According to DFT (r2SCAN), ordered In$_{0.5}$Ga$_{0.5}$B$_{2}$N$_{3}$ (Cm) has a formation energy of -0.67 eV per atom.